Within HSE06 + SOC, electrons in tetragonal zirconium ruthenium palladium antimonide (Zr2RuPdSb2) (I-42d) is found to have a maximum PF/τ at 300 K of 6.6 ×10¹⁰ W/(m K² s), a maximum PF/τ at 600 K of 18 ×10¹⁰ W/(m K² s) and a maximum PF/τ at 900 K of 32 ×10¹⁰ W/(m K² s).
Within r²SCAN+rVV10, Zr2SeS3 (C2/m) is found to have a root-mean-square displacement of zirconium atoms along a at 298 K of 0.122 Å, an RMS atomic displacement (Zr, b axis, 298 K) of 0.082 Å, a root-mean-square displacement of zirconium along the c axis at 298 K of 0.088 Å, a root-mean-square displacement of selenium atoms along a at 298 K of 0.101 Å, an RMS atomic displacement (Se, b axis, 298 K) of 0.090 Å and a root-mean-square displacement of selenium along the c axis at 298 K of 0.097 Å.